According to GGA-PBEsol, Co₂Rh(011) surface (Pnma, No. 62) has a work function Φ of 4.67 eV.
At the r²SCAN level, Ba₄AuN (Cmcm, No. 63) shows an electric field gradient (EFG) Vzz at nitrogen nuclei of -0.30 ×10²¹ V/m², a nitrogen electric field gradient (EFG) asymmetry parameter of 0.70, a N quadrupolar coupling magnitude of 0.148 MHz and a highest NQR transition frequency for N of 0.137 MHz.
At the r²SCAN with spin–orbit coupling level, VB₂O₄ (C2/c, No. 15) shows a magnetic anisotropy constant K of 0.091 MJ/m³ and an anisotropy energy E_ani of 0.032 meV per magnetic atom.
At the r²SCAN level, Ag2TiV2S6 (C2/m) shows a conduction-band density-of-states effective mass of 3.3 m₀, a conduction band effective density of states Nc at room temperature of 1.5e+20 cm^-3, a splitting between the lowest CB and the next like-spin CB of 0.34 eV, a mh of 2.6 m₀, a hole DOS effective mass of 3.9 m₀ and an effective density of states for holes at room temperature of 2e+20 cm^-3.
According to r²SCAN+rVV10, C₂₀H₂₀CuN₁₀O₈ (P1̄, No. 2) has a m(Cu) of 0.70 μ_B.
According to r²SCAN, Sm5Ge3C (P63/mcm) has a D(EF) of 0.86 per eV per atom.
According to HSE06, as a correction to r²SCAN+rVV10, Cs₂NaAlP₂(101) surface (Ibam, No. 72) has a surface HSE06-calculated ionization energy (IE) of 3.32 eV and a surface HSE06 electron affinity of 1.07 eV.
At the HSE level, SrYAgSe₃ (P2₁/m, No. 11) shows a computed energy gap of 1.69 eV.
At the r²SCAN level, Be₁₀O₇N₂ (P3m1, No. 156) shows an electronic part of the relative permittivity at the r²SCAN level of 3.26.
At the r²SCAN+rVV10 level, RbCdScSe₃ (P2₁/m, No. 11) shows a mean Bader charge on rubidium atoms of 0.82 e, a mean Bader charge on cadmium atoms of 0.66 e, a mean Bader charge on scandium atoms of 1.81 e and a mean Bader charge on selenium atoms of -1.10 e.
According to r²SCAN+U, Sr₂TiMoO₆ (P2₁/c, No. 14) has a bulk modulus −V(∂P/∂V) of 180 GPa.
According to r²SCAN+rVV10, BaAgAuSe₂ (Cmme, No. 67) has a formation energy of -1.00 eV/atom.
According to r²SCAN, Sc₂Zr₅In (Amm2, No. 38) has an absorption cross section per unit volume of a small sphere in water from 400 to 700 nm of 15 μm²/μm³ and an absorption cross section per unit volume of a small sphere in water from 700 to 1350 nm of 4.4 μm²/μm³.
According to HSE06 with spin–orbit coupling, holes in La2ZrS5 (Pnma) has a Seebeck coefficient S at room temperature and doping concentration 1e+18 cm⁻³ of 422 uV/K, a Seebeck coefficient S at room temperature and doping concentration 1e+19 cm⁻³ of 232 uV/K, a Seebeck coefficient S at room temperature and doping concentration 1e+20 cm⁻³ of 89 uV/K and a Seebeck coefficient S at room temperature and doping concentration 1e+21 cm⁻³ of 44 uV/K.
At the r²SCAN level, Pd₈Sn₂Bi (Immm, No. 71) shows an occupation n_6s per Bi atom of 1.7, a normalized first moment of the occupied Bi 6s projected density of states about EF of -11.57 eV, an occupation n_6p per Bi atom of 3.1 and a normalized first moment of the occupied Bi 6p projected density of states about EF of -4.36 eV.
At the Eliashberg theory (on r²SCAN's linear response, with PBEsol's spin-orbit correction) level, Hf₃AlC (Cmcm, No. 63) shows a Sommerfeld constant from r2SCAN with any spin-orbit coupling correction included of 7.77 mJ/(mol K²), an anisotropic Eliashberg Tc (r2SCAN, with any spin-orbit correction) of 0.2 K, a λep of 0.37, a Tc from the isotropic Eliashberg equations using r2SCAN with any SOC correction applied of 0.2 K, a clean-limit London penetration depth (r2SCAN, with any spin-orbit correction) of 57 nm and a r2SCAN superconducting coherence length in the clean limit, including any spin-orbit correction of 2887 nm.